{"formula": "Pb4Sn2SeSTe4", "sg": "C2", "xc": "PBE0", "conventional cell volume [Å³]": 760.2, "number of formula units Z": 2, "volume per atom [Å³]": 31.67}
{"formula": "BaAgPSe3", "sg": "P2_1/m", "xc": "SevenNet-l3i5 (machine-learned potential)", "volume of the unit cell (12 atoms) [Å³]": 318.0, "volume per atom [Å³]": 26.50}
{"formula": "Sr2TiGeO6", "sg": "Fm-3m", "xc": "r2SCAN", "volume of the unit cell [Å³]": 457.2, "number of atoms in the cell": 40}
{"formula": "CaRuZn2", "sg": "P4/mmm", "xc": "r2SCAN", "volume of the conventional unit cell (Z = 1) [Å³]": 68.90}
{"formula": "Zr4BBr6", "sg": "Pbam", "xc": "r²SCAN+rVV10", "volume of the unit cell [Å³]": 577.1, "number of atoms in the cell": 22}
{"formula": "Ni2Si(P2O7)2", "sg": "C2/c", "xc": "r²SCAN+U", "volume of the conventional unit cell [Å³]": 987.0, "number of atoms in the cell": 84, "volume per atom [Å³]": 11.75}
{"formula": "CaSrCrSnO6", "sg": "F-43m", "xc": "PBEsol", "volume of the conventional unit cell (40 atoms) [Å³]": 477.5, "volume per atom [Å³]": 11.94}
{"formula": "Sn3Ge3N8", "sg": "R-3m", "xc": "r2SCAN", "volume of the conventional unit cell (hexagonal axes) [Å³]": 483.8, "number of formula units Z": 3}
{"formula": "Cr6SnSi", "sg": "P3", "xc": "r2SCAN", "cell volume V [Å³]": 296.7, "number of formula units Z": 3, "volume per atom [Å³]": 12.36}
{"formula": "CaSiTeO6", "sg": "P6_322", "xc": "r2SCAN", "volume of the conventional unit cell (18 atoms) [Å³]": 214.4}
{"formula": "chalcopyrite MgSiAs2", "xc": "PBEsol", "conventional cell volume [Å³]": 374.1, "number of atoms in the cell": 16}
{"formula": "α-quartz SiO2", "xc": "PET-OMAD-S+D3(BJ) (machine-learned potential)", "unit cell volume [Å³]": 111.1, "number of atoms in the cell": 9, "volume per atom [Å³]": 12.35}
{"formula": "Cs3RbBr4", "sg": "Im-3m", "xc": "SCAN", "unit cell volume [Å³]": 621.4, "number of formula units Z": 2}
{"formula": "Ni3Fe", "sg": "Pmmn", "xc": "EAM (force field)", "volume of the conventional unit cell [Å³]": 84.34, "number of formula units Z": 2}
{"formula": "La3Pd4Ga4", "sg": "Immm", "xc": "PBEsol", "unit cell volume (22 atoms) [Å³]": 456.4}
{"formula": "Zr4AlCdC2", "sg": "P-6m2", "xc": "PET-MAD-S 1.6 (machine-learned potential)", "cell volume V (8 atoms) [Å³]": 142.8}